DFT results

ScInTe3 [C2/m]
functional: HSEsol
unit cell volume: 646.4 Å³
number of formula units Z: 4
volume per atom: 32.32 Å³

TaVO4 [P2/c]
functional: r2SCAN+rVV10
conventional cell volume (12 atoms): 129.8 Å³

CsReS₄ [No. 141]
functional: AM05
unit-cell volume (24 atoms): 855.8 Å³
volume per atom: 35.66 Å³

Ag₂CuPS₄ [No. 82]
functional: r2SCAN
unit cell volume (Z = 2): 318.8 Å³

SnGeSe₂ [No. 11]
functional: rev-vdW-DF2
volume of the unit cell: 204.6 Å³
number of formula units Z: 2

AuSc₇In₈F₄₈ [No. 148]
functional: r2SCAN
unit cell volume (hexagonal axes): 2876 Å³
number of formula units Z: 3

Ta2AlC MAX phase [P63/mmc]
functional: r2SCAN
volume of the conventional unit cell (8 atoms): 114.2 Å³

ScAlO₃ [No. 8]
functional: PBEsol
conventional cell volume (Z = 4): 222.4 Å³

CaZn2GeSi [I-4m2]
functional: r2SCAN
volume of the conventional unit cell: 186.5 Å³
number of atoms in the cell: 10

Ga₂Al₃As₅ [No. 8]
functional: vdW-DF3-opt1
unit cell volume: 459.8 Å³
number of atoms in the cell: 20
volume per atom: 22.99 Å³

Nb₄Mo₂Si₃Ge [No. 38]
functional: HSE06
volume of the unit cell: 307.1 Å³
number of formula units Z: 2

Ta₇Ru [No. 229]
functional: MS-B86bl
conventional cell volume (Z = 2): 273.8 Å³

MoPd₆Zn [No. 123]
functional: HSE06
volume of the unit cell (Z = 1): 117.3 Å³
volume per atom: 14.66 Å³

HfPdGe [No. 62]
functional: r2SCAN+D3(BJ)+SOC
cell volume: 198.0 Å³
number of atoms in the cell: 12

LiSr4Ag3 [Pmm2]
functional: r2SCAN+rVV10
volume of the conventional unit cell (8 atoms): 257.8 Å³
volume per atom: 32.22 Å³

MgHfN₂ [No. 156]
functional: PBEsol
cell volume: 49.43 Å³
number of formula units Z: 1

Zr₄SnS₁₀ [No. 12]
functional: rev-vdW-DF2
conventional cell volume: 679.2 Å³
number of atoms in the cell: 30

In₃GaPAs₃ [No. 25]
functional: PET-OMAD-S (machine-learned potential)
unit cell volume (8 atoms): 208.2 Å³
volume per atom: 26.03 Å³

β-HfNCl
functional: r2SCAN+rVV10+SOC
remark: doubtful: it relaxed to a cell whose proportions differ from the given one's by over 8%
unit cell volume (hexagonal axes): 304.8 Å³
number of atoms in the cell: 18

Ta₂Ni₇ [No. 12]
functional: r2SCAN
unit cell volume (18 atoms): 212.4 Å³
volume per atom: 11.80 Å³

KTl [No. 194]
functional: r2SCAN
unit-cell volume: 311.8 Å³
number of atoms in the cell: 8

Zn₂SbBr [No. 156]
functional: PBE+D3(BJ)
cell volume V (4 atoms): 115.0 Å³

Ge₃Si₇ [No. 160]
functional: AM05
unit cell volume (hexagonal axes): 627.8 Å³
number of atoms in the cell: 30

MgZn₂SeTe₂ [No. 44]
functional: rev-vdW-DF2
unit cell volume: 339.0 Å³
number of formula units Z: 2